{"compound": "monoclinic Ag₂BaS₂Se₂Sn", "space_group": "No. 5", "method": "HSE06 + SOC", "Seebeck coefficient S of the undoped material in its most conductive direction at 600 K [μV/K]": -287, "Seebeck coefficient S of the undoped material in its most conductive direction at 900 K [μV/K]": -179, "Seebeck coefficient α without doping (second most conductive axis, T = 600 K) [μV/K]": 60, "Seebeck coefficient α without doping (second most conductive axis, T = 900 K) [μV/K]": 97, "600 K undoped thermopower along the axis of third-highest σ [μV/K]": -259, "900 K undoped thermopower along the axis of third-highest σ [μV/K]": -167}
{"compound": "orthorhombic Ag₂NbRbS₄", "space_group": "No. 23", "system": "(301)-oriented surface", "method": "r²SCAN+rVV10", "surface energy [J/m²]": 0.3}
{"compound": "Ti6Rh2Mn3Co", "space_group": "I4mm", "method": "PBEsol", "mean density of states in a window of roughly ±0.4 eV centred on E_F [states/eV per atom]": 0.584, "shear modulus (VRH average) [GPa]": 85.14, "VRH-averaged elastic modulus E [GPa]": 224.5, "highest zone-center phonon frequency of the computed cell [cm^-1]": 354.7, "E_mix (ref. Ti₃RhCo₂ and Ti₃RhMn₂, both P4/mmm) [meV/atom]": -27.00, "Voigt-Reuss-Hill Poisson ratio ν_VRH": 0.319}
{"compound": "Cr3Si-type PtTi₃", "method": "OFR2", "mass density [g/cm^3]": 9.02, "total DOS at the Fermi energy [per eV per atom]": 1.21}
{"compound": "wurtzite BeO", "space_group": "No. 186", "system": "V(Be)–F(O)", "method": "HSE06", "pair binding energy (Fermi level at the valence band maximum, energy cost of separating the pair) [eV]": 0.25, "pair binding energy (Fermi level in the middle of the gap, energy cost of separating the pair) [eV]": 2.44, "pair binding energy (neutral defects, energy cost of separating the pair) [eV]": 8.29}
{"compound": "orthorhombic ORb₂", "space_group": "No. 62", "system": "with the lattice vectors of K₂O", "method": "PBEsol", "⟨d_NN⟩ [Å]": 2.673, "average first-shell bond length around the Rb site [Å]": 2.747}
{"compound": "LaRh₂ (111) [Fd3̄m] on GaSe (0001) [P6₃/mmc]", "method": "r²SCAN+rVV10", "shortest distance across the interface [Å]": 2.35, "interface dipole (ID) [eV]": -1.17}
{"compound": "tetragonal BaFe₂O₅Y", "space_group": "No. 123", "method": "r²SCAN+U", "bulk modulus K [GPa]": 148}